First-principles data

compound & space group & method & result \\
\hline
Rb$_3$S$_4$V & #217 & PBE & volumetric mass density 2.77 g cm⁻³; decomposition energy ΔE$_d$ (compound minus competing phases) 63 meV/atom; crystal binding energy relative to isolated atoms 3.63 eV atom⁻¹ \\
C$_6$Cs$_2$CuIrN$_6$ & #225 & r2SCAN+rVV10 & volumetric mass density 3.72 g cm⁻³; crystal binding energy relative to isolated atoms 5.63 eV atom⁻¹ \\
Br$_5$ClLi$_2$Zr & #9 & r2SCAN & volumetric mass density 3.59 g cm⁻³; decomposition energy ΔE$_d$ (compound minus competing phases) 7 meV/atom; crystal binding energy relative to isolated atoms 3.62 eV atom⁻¹ \\
Fe$_2$HfN$_3$ & #164 & r2SCAN & volumetric mass density 7.79 g cm⁻³; crystal binding energy relative to isolated atoms 5.69 eV atom⁻¹; total DOS at the Fermi energy 0.171 per eV per atom \\